Calculated properties

Task: estimate the DFT (r2SCAN) result for strontium molybdenum tungsten oxide (Sr2MoWO8) (#82) (remark: doubtful: it includes the strain energy of another functional's geometry).
Answer: energy relative to the composition-weighted average of SrMoO4 and SrWO4 in their I41/a forms 0.110 meV per atom